Computed values

With r²SCAN, we obtain for Ca2Zn3In5 in Ibam a hyperbolic bandwidth of 0.07 eV and an average interband dielectric loss factor ε″ over the 800–2500 nm band of 23. Calculations on Ba3ThF10 in Cmcm with r²SCAN yield a principal component of the electric field gradient at the thorium site of 37.3 ×10²¹ V/m², a (Vxx − Vyy)/Vzz at the Th site of 0.77, a Th quadrupolar coupling constant CQ (absolute value) of 2808 MHz and a highest Th NQR frequency of 771 MHz. With DFT-LDA, we obtain for Cs2TlCl3 in Immm (+1.5% biaxial strain in the (001) plane) a lowest ω_opt(Γ) (< 0 if imaginary) of -53.95 cm-1. Calculations on Ca2UO5 in P21/c with r²SCAN shifted to the HSE06 gap + spin-orbit coupling yield a RI (long-wavelength limit) of 1.93, an ε∞ of 3.73, a refractive index at a wavelength of 589 nm of 1.97, a static electronic birefringence of 0.102, an optical birefringence at 589 nm of 0.104 and an Abbe's number of 32. With r²SCAN, we obtain for Ga₅CoMg in #123 a spectral reflectance R(λ) at 450 nm of 66 %, a spectral reflectance R(λ) at 550 nm of 62 %, a spectral reflectance R(λ) at 633 nm of 65 % and a spectral reflectance R(λ) at 650 nm of 66 %. With MACE-MPA-0 (machine-learned potential), we obtain for Al₂In₂PSb₃ in #25 an E_f of -0.18 eV per atom. Calculations on ZnIr₂RuMg₂Y₃ in #38 with r²SCAN yield a Ru quadrupolar coupling constant CQ (absolute value) of 45.9 MHz, a highest Ru NQR frequency of 13.2 MHz, a principal component of the electric field gradient at the zinc site of 2.44 ×10²¹ V/m², a (Vxx − Vyy)/Vzz at the Zn site of 0.59, a Zn quadrupolar coupling constant CQ (absolute value) of 7.19 MHz and a highest Zn NQR frequency of 2.03 MHz. Calculations on Pd12Au3Ga in P4/mmm with r²SCAN yield an unscreened plasma frequency of 4.92 eV, an RMS Fermi velocity of 3.69 ×10⁵ m/s, an electrical resistivity times electron MFP of 9.30 ×10⁻¹⁶ Ω m², a smallest intraband plasma frequency of 4.74 eV, a maximum plasma frequency of 5.01 eV and a ρ × λ (best axis) of 9.09 ×10⁻¹⁶ Ω m². With r²SCAN, we obtain for ZrZnSi in Pnma an unscreened plasma frequency of 2.49 eV, an RMS Fermi velocity of 5.20 ×10⁵ m/s, an electrical resistivity times electron MFP of 45.0 ×10⁻¹⁶ Ω m², a smallest intraband plasma frequency of 2.34 eV, a maximum plasma frequency of 2.60 eV and a ρ × λ (best axis) of 42.3 ×10⁻¹⁶ Ω m². With r²SCAN+rVV10, we obtain for C₁₅H₁₃Cl₂N₃O₅Pt in #2 a cell volume per atom of 10.4 A^3/atom. Calculations on a neutral vacant titanium site (Va_Ti) (site 2 of 2) in AlCuTi₆ in #187 (pure-element reservoirs, 24-atom supercell) with PET-MAD-S 1.6 (machine-learned potential) yield an energy of formation of 2.14 eV. With r²SCAN, we obtain for Co3PdGa4 in Pmmm a ρλ along the worst axis of 33.1 ×10⁻¹⁶ Ω m². Calculations on HgSc4As4Se in R3m (-1.5% uniaxial strain along [11-20]) with r²SCAN yield a cell volume per atom of 28.4 A^3/atom. Calculations on Hf₃Se₂ in #139 with r²SCAN yield a phonon energy at 50% accumulation of the 77 K electrical resistivity of 9.7 meV. Calculations on NaHgPbAs in F-43m with r²SCAN+rVV10 yield a computed electronic band gap Eg with SOC included of 0.00 eV. With r²SCAN, we obtain for AlGaYb in #194 a spectral reflectance R(λ) at 450 nm of 52 %, a spectral reflectance R(λ) at 550 nm of 54 %, a spectral reflectance R(λ) at 633 nm of 54 % and a spectral reflectance R(λ) at 650 nm of 52 %.